Compound, Symmetry, Functional, Result
Sr2CrReO6, Fm-3m, r²SCAN, cell volume V 476.0 Å³; number of atoms in the cell 40
triclinic C₆H₁₂Se₂, #2, r²SCAN+D3(BJ), cell volume V 414.0 Å³; number of atoms in the cell 40; volume per atom 10.35 Å³
hexagonal RbCdP, #194, PET-OMat-S (machine-learned potential), cell volume V 187.2 Å³; number of atoms in the cell 6
rhombohedral Ti₂MoCr, #166, r²SCAN, cell volume V (hexagonal axes) 3758 Å³; number of atoms in the cell 240
cubic La₄Pb₃, #220, PBEsol, cell volume V (Z = 4) 930.8 Å³
ZrVS4, P-3m1, PBE+D3(BJ), cell volume V (Z = 2) 227.9 Å³
monoclinic Cs₂RbKF₄, #10, PBEsol, cell volume V (8 atoms) 186.4 Å³
hexagonal PdSe, #194, WC, cell volume V (Z = 2) 71.95 Å³
orthorhombic Ga₃IO₈, #65, optB86b-vdW, cell volume V 255.1 Å³; number of formula units Z 2; volume per atom 10.63 Å³
monoclinic Zr₂TaSe₅Te, #8, r²SCAN+D3(BJ), cell volume V 454.4 Å³; number of atoms in the cell 18; volume per atom 25.24 Å³
hexagonal TaNiB, #189, r²SCAN, cell volume V (Z = 3) 98.01 Å³
tetragonal LuBiV₂O₈, #119, LDA, cell volume V 310.5 Å³; number of atoms in the cell 24
monoclinic W₂Re, #12, r²SCAN, cell volume V (Z = 4) 186.6 Å³
tetragonal PbZnO₂, #99, LDA, cell volume V 62.37 Å³; number of atoms in the cell 4
monoclinic VNbCN, #6, LAK, cell volume V (Z = 2) 82.47 Å³
La7Rh2Ge2, Imm2, r²SCAN, cell volume V (Z = 2) 635.6 Å³